Formula & Space group & Theory & Result \\
\hline
ScAuO₂ & R3̄m, rhombohedral & HSE06 & unit cell volume (hexagonal axes, 12 atoms) 166.9 Å³ \\
RbBiO₂ & C2/c, monoclinic & r²SCAN & unit cell volume (Z = 4) 341.8 Å³; volume per atom 21.36 Å³ \\